Simulation summary

With DFT (r2SCAN), we obtain for the MgCaP2O7(100) surface in P-1, no. 2 (terminated by O over O, from the bulk band edges) an E_vac − E_VBM of 8.46 eV.
With TM, we obtain for the AcOH(110) surface in F-43m, no. 216 (10.3 Å film) an E_vac − E_VBM of 4.11 eV.
With r²SCAN+rVV10, we obtain for the In2Te3(110) surface in Imm2, no. 44 (terminated by Te over In, from the bulk band edges) an E_vac − E_VBM of 5.21 eV.
Calculations on the (100) surface of KNa4I5 in Immm (6.9 Å film) with r²SCAN+D3(BJ)-ATM yield an E_vac − E_VBM of 5.55 eV.